Computed values

r2SCAN+U run on Cs2PbCo3F12 [P-1, No. 2] finished: hull distance = 11 meV atom⁻¹, volumetric mass density = 4.97 g cm⁻³, formation energy with SOC = -2.490 eV atom⁻¹
r²SCAN run on Na2MnRh2Se6 [C2/m] finished: hull distance = 23 meV atom⁻¹, energy of cohesion = 3.66 eV atom⁻¹, volumetric mass density = 5.34 g cm⁻³
r²SCAN run on DyYO2(CN2) [P3m1] (remark: 4f levels left out) finished: hull distance = 0.0 meV atom⁻¹, volumetric mass density = 5.53 g cm⁻³
r2SCAN+rVV10 run on Cs2Rb3AgCl6 [C2/m, No. 12] finished: hull distance = 72 meV atom⁻¹, energy of cohesion = 3.22 eV atom⁻¹, volumetric mass density = 3.32 g cm⁻³
r2SCAN+U+rVV10 run on Mn2TiO6 [C2/m] finished: hull distance = 128 meV atom⁻¹, volumetric mass density = 4.36 g cm⁻³
r²SCAN run on LiHgZn2F8 [Cmmm, No. 65] finished: hull distance = 34 meV atom⁻¹, energy of cohesion = 3.22 eV atom⁻¹, volumetric mass density = 5.44 g cm⁻³, formation energy with SOC = -2.221 eV atom⁻¹
r2SCAN+rVV10 run on Fr2S2 [Immm, No. 71] finished: hull distance = 9 meV atom⁻¹, volumetric mass density = 4.87 g cm⁻³, formation energy with SOC = -1.075 eV atom⁻¹
r²SCAN run on Ho2O2(SO4) [C2/c] (remark: 4f levels left out) finished: hull distance = 0.0 meV atom⁻¹, volumetric mass density = 7.34 g cm⁻³
r2SCAN+rVV10 run on CsK4CuAs2 [P63/mmc, No. 194] finished: hull distance = 5 meV atom⁻¹, energy of cohesion = 2.30 eV atom⁻¹, volumetric mass density = 3.08 g cm⁻³
r2SCAN+U run on Co2FeF8 [Fmm2, No. 42] finished: hull distance = 62 meV atom⁻¹, volumetric mass density = 4.50 g cm⁻³
r2SCAN+rVV10 run on C26H32Cd2N6O12 [P-1, No. 2] finished: hull distance = 146 meV atom⁻¹, energy of cohesion = 4.80 eV atom⁻¹, volumetric mass density = 1.97 g cm⁻³
r²SCAN run on Ba2Y2Ge4O13 [C2/c, No. 15] finished: hull distance = 0.0 meV atom⁻¹, energy of cohesion = 5.78 eV atom⁻¹, volumetric mass density = 5.23 g cm⁻³
r2SCAN+U run on FeIn(AsO4)2 [I-4m2, No. 119] finished: hull distance = 75 meV atom⁻¹, volumetric mass density = 5.42 g cm⁻³
r2SCAN+rVV10 run on Na3AcBi2S6 [C2/m] finished: hull distance = 0.0 meV atom⁻¹, energy of cohesion = 3.87 eV atom⁻¹, volumetric mass density = 5.09 g cm⁻³, formation energy with SOC = -1.239 eV atom⁻¹
r2SCAN+rVV10 run on Cu(BF4)2 [C2/m, No. 12] finished: hull distance = 38 meV atom⁻¹, energy of cohesion = 4.85 eV atom⁻¹, volumetric mass density = 3.19 g cm⁻³
r2SCAN+U run on Rb2BiCo3F12 [C2/m, No. 12] finished: hull distance = 48 meV atom⁻¹, volumetric mass density = 4.56 g cm⁻³, formation energy with SOC = -2.489 eV atom⁻¹